Compound & Space group & Method & Result \\
\hline
Ag2CuTaS4 & P-42m & DFT (r2SCAN) & conventional cell volume 202.8 Å³; number of atoms in the cell 8 \\
face-centered cubic gold & - & DFT-PBEsol & volume of the conventional unit cell 68.01 Å³; number of atoms in the cell 4 \\